First-principles data

1. 2H-TaNaS2: r2SCAN meta-GGA electron mass m* in the basal (ab) plane 0.71 m_e, electron effective mass m_e* along the c direction 0.38 m_e